barium yttrium manganese oxide Ba2YMn3O8 (space group P4/mmm); PBE+U; unit cell volume (Z = 1) 185.6 Å³
yttrium indium oxide Y3InO (space group Pm-3m); hybrid DFT (HSE06); unit cell volume 108.1 Å³; number of formula units Z 1
nickel gallium silicide Ni2GaSi (space group P-6m2); DFT (r2SCAN); unit cell volume (Z = 3) 159.4 Å³
BaPtAl2 intermetallic (space group Cmcm); hybrid DFT (HSE06); unit cell volume (Z = 4) 390.2 Å³
tin niobium oxide SnNb2O6 (space group C2/c); revPBE+D3; unit cell volume 469.1 Å³; number of formula units Z 4
CSi5 (space group P3m1); vdW-DF2; unit cell volume (6 atoms) 107.1 Å³; volume per atom 17.85 Å³
bismuth nickel hafnium oxide Bi2NiHfO6 (space group P21/m); r2SCAN+U+rVV10; unit cell volume 506.8 Å³; number of formula units Z 4; volume per atom 12.67 Å³
lanthanum bismuth bromide LaBiBr6 (space group P-6); DFT (r2SCAN); unit cell volume 255.9 Å³; number of formula units Z 1
Ta4Pd3Pt3 (space group Cmmm); DFT (PBEsol); unit cell volume 313.2 Å³; number of atoms in the cell 20
yttrium cobalt silicide Y16CoSi31 (space group Fmm2); DFT (r2SCAN); unit cell volume 3656 Å³; number of formula units Z 4
C26H36N2O12Zn3 (space group P-1); r2SCAN+rVV10; unit cell volume (79 atoms) 721.3 Å³
LiNbOsSn (space group F-43m); mBEEF; unit cell volume 246.6 Å³; number of formula units Z 4; volume per atom 15.41 Å³